Computed values

At the r2SCAN+rVV10 level, MgCd4Te5 in I-4m2 shows a volume per atom of 34.4 Å³/atom.